Crystal  Space group  Theory  ⟨V_Bader⟩(Ni) [Å³]  ⟨V_Bader⟩(As) [Å³]  ⟨V_Bader⟩(Se) [Å³]
Ni3AsSe  Pmc21  r2SCAN  11.6  17.2  21.7